{"formula": "YBiO₂I₂", "sg": "P4mm, tetragonal", "case": "neutral native bismuth interstitial, cell size N_atoms = 24", "xc": "r2SCAN+D3(BJ)", "largest shift of a host atom [Å]": 2.313}
{"formula": "ZrNbAlC", "sg": "P6̄m2, hexagonal", "case": "neutral hydrogen interstitial, cell size N_atoms = 32", "xc": "r²SCAN", "largest shift of a host atom [Å]": 0.113}
{"formula": "Ta₄Nb₄CN₃", "sg": "P3m1, trigonal", "case": "neutral native nitrogen interstitial, cell size N_atoms = 48", "xc": "r²SCAN", "largest shift of a host atom [Å]": 0.138}
{"formula": "YAu₂Al₂", "sg": "I4/mmm, tetragonal", "case": "neutral oxygen interstitial, cell size N_atoms = 25", "xc": "r²SCAN", "largest shift of a host atom [Å]": 0.609}
{"formula": "Ga₃B₅N₄As₄", "sg": "Cm, monoclinic", "case": "neutral gallium-on-arsenic antisite (site 4 of 4), cell size N_atoms = 32", "xc": "r²SCAN", "largest shift of a host atom [Å]": 0.475}
{"formula": "CsPbBiCl₆", "sg": "P312, trigonal", "case": "neutral native chlorine interstitial, cell size N_atoms = 27", "xc": "r²SCAN", "largest shift of a host atom [Å]": 1.254}